With DFT-PBE, we obtain for Al₃P₂Sb (P3m1) (same cell size and shape as Ga₃P₂Sb) a lowest optical phonon at the zone centre (negative if imaginary) of 62.70 cm⁻¹.
Calculations on intermetallic MoCuCo₂ (P4/mmm) with DFT-PBEsol yield a lowest optical phonon at the zone centre (negative if imaginary) of 152.9 cm⁻¹.
With PET-MAD-S 1.6 (machine-learned potential), we obtain for HfVNbN3 (I4mm) a lowest optical phonon at the zone centre (negative if imaginary) of 114.2 cm⁻¹.
With DFT-PBEsol, we obtain for GaAl3N4 (P-43m) (-3% biaxial strain in the (001) plane, other dimensions held) a lowest optical phonon at the zone centre (negative if imaginary) of 242.2 cm⁻¹ and a mean electronic relative permittivity of 4.772.
With DFT-PBEsol, we obtain for half-Heusler HfPdSn a lowest optical phonon at the zone centre (negative if imaginary) of 153.0 cm⁻¹, a mean lattice thermal conductivity at 300 K of 15.54 W/(m K) and a mean lattice thermal conductivity at 300 K with a single isotope of each element of 16.10 W/(m K).
Calculations on the lithium bismuth selenide Li₃BiSe₃ (R3c) with PET-MAD-S 1.6+D3(BJ) (machine-learned potential) yield a lowest optical phonon at the zone centre (negative if imaginary) of 49.36 cm⁻¹.
With DFT-r2SCAN, we obtain for B1 HfN (+3% uniaxial deformation along [001]) a lowest optical phonon at the zone centre (negative if imaginary) of 409.3 cm⁻¹.
Calculations on Nowotny–Juza LiZnP with DFT-r2SCAN yield a lowest optical phonon at the zone centre (negative if imaginary) of 230.3 cm⁻¹.